HSE06 run on KBaY(BO3)2 in R3m, rhombohedral finished: calculated energy gap = 5.79 eV
r2SCAN+rVV10 with HSE06 band edges run on Pmmn Cu3Al(001) on I-42d ZnSiAs2(110) (remark: this method failed a lab check: a barrier's change between two metals on one substrate) finished: n-SBH = 0.967 eV, p-SBH = 0.727 eV
EAM (force field) run on Ag6Cu in R-3m finished: volume = 16.4 Å³/atom
r2SCAN run on Pb2Hg2S3Se in R3m, rhombohedral finished: volume = 24.4 Å³/atom